Simulation summary

According to PBEsol, hexagonal Hf4InMgN2 (P-6m2) has a cell volume V (Z = 1) of 133.4 Å³ and a volume per atom of 16.68 Å³.
At the vdW-DF3-opt1 level, Ti2NbNi (Cmmm) shows a unit cell volume of 119.5 Å³ and a number of formula units Z of 2.
According to LDA, trigonal S2Se4Zr3 (P-3m1) has a volume of the conventional unit cell of 205.2 Å³ and a number of formula units Z of 1.
At the PBEsol level, orthorhombic BiO7Y3 (Cmcm) shows a volume of the unit cell (44 atoms) of 601.1 Å³.
According to r2SCAN, RbGaH4 (F-43m) has a volume of the conventional unit cell (Z = 4) of 430.3 Å³ and a volume per atom of 17.93 Å³.
At the PBE+D3(BJ) level, SrI2 (Fm-3m) shows a unit-cell volume (12 atoms) of 500.7 Å³ and a volume per atom of 41.73 Å³.
At the r2SCANh level, orthorhombic FLaN2Si (C2221) shows a volume of the conventional unit cell (20 atoms) of 273.2 Å³ and a volume per atom of 13.66 Å³.
According to PBE, cubic perovskite CaSnO3 (Pm-3m) has a conventional cell volume (5 atoms) of 67.23 Å³.
At the PBE+D3+SOC level, trigonal S (P3121) (remark: doubtful: it relaxed to a cell whose proportions differ from the given one's by over 8%) shows a volume of the unit cell (3 atoms) of 76.28 Å³.
At the WC level, rhombohedral Au3CsNa2Sb2 (R-3m) shows a cell volume V (hexagonal axes, Z = 3) of 662.6 Å³.
According to r2SCAN, orthorhombic AgLiS (Cmc21) has a unit cell volume (12 atoms) of 277.4 Å³.
At the r2SCAN level, hexagonal CuLaSi (P-6m2) shows a unit cell volume (3 atoms) of 64.20 Å³ and a volume per atom of 21.40 Å³.
According to SG4, tetragonal Al2BaS4 (I422) has a cell volume (14 atoms) of 344.0 Å³.
According to MACE-MPA-0 (machine-learned potential), orthorhombic Ag6InNi2 (Immm) has a unit cell volume (18 atoms) of 301.6 Å³.
According to PW91, tetragonal AlO4V (I-4m2) has a cell volume V (12 atoms) of 125.1 Å³.
According to r2SCAN0, tetragonal ordered Si0.1Ge0.9 (I-4m2) has a unit cell volume of 442.3 Å³ and a number of atoms in the cell of 20.
According to PBEsol, tetragonal GaRu2W (P4/mmm) has a unit cell volume (Z = 1) of 55.62 Å³.
At the PBEsol level, monoclinic GeO4Ti (P21/c) shows a volume of the unit cell (Z = 2) of 119.5 Å³.
According to PW91, rhombohedral Ge2PbSi (R3m) has a conventional cell volume (hexagonal axes) of 335.1 Å³, a number of formula units Z of 3 and a volume per atom of 27.92 Å³.
According to r2SCAN+rVV10, monoclinic Sc5SnTe5 (C2/m) has a volume of the unit cell (Z = 2) of 598.8 Å³ and a volume per atom of 27.22 Å³.
According to HSE06+D3, tetragonal ordered Tl2Se0.8S0.2 (P4/n) has a unit cell volume (30 atoms) of 879.0 Å³.
According to B3LYP, ZnWO4 (P2/c) has a volume of the conventional unit cell of 136.7 Å³ and a number of atoms in the cell of 12.
According to r2SCAN, cubic AsCa3Ge (Pm-3m) has a volume of the conventional unit cell of 163.7 Å³ and a number of formula units Z of 1.
According to r2SCAN, orthorhombic ordered Sc0.75In0.25N (Cmmm) has a volume of the unit cell of 188.5 Å³, a number of atoms in the cell of 16 and a volume per atom of 11.78 Å³.